When tetragonal Pd5Ag (P4/mmm) is calculated with LDA, the unit cell volume (6 atoms) is 86.58 Å³ and the volume per atom is 14.43 Å³.
We ran r2SCAN+D3(BJ) on CuAu-ordered GaAs0.5P0.5 and found that its unit cell volume is 85.60 Å³ and its number of atoms in the cell is 4.
When tetragonal GeS2 (germanium disulphide) (P42/nmc) is calculated with PET-OMat-S+D3(BJ) (machine-learned potential), the unit cell volume is 129.4 Å³, the number of atoms in the cell is 6 and the volume per atom is 21.56 Å³.
When trigonal Co2Zn2Si (P-3m1) is calculated with r²SCAN, the unit cell volume (Z = 1) is 63.45 Å³ and the volume per atom is 12.69 Å³.
When tetragonal LuMo5 (P4/mmm) is calculated with optB88-vdW, the unit cell volume is 102.5 Å³, the number of atoms in the cell is 6 and the volume per atom is 17.08 Å³.
We ran MACE-MPA-0 (machine-learned potential) on rhombohedral ZnGeSe3 (R-3) and found that its unit cell volume (hexagonal axes) is 753.9 Å³, its number of formula units Z is 6 and its volume per atom is 25.13 Å³.
We ran r2SCAN+rVV10 on trigonal BaCa2As2 (P-3m1) and found that its unit cell volume (Z = 1) is 162.5 Å³ and its volume per atom is 32.50 Å³.
When tetragonal InPS4 (I-4) is calculated with PBE+D3, the unit cell volume (12 atoms) is 284.4 Å³ and the volume per atom is 23.70 Å³.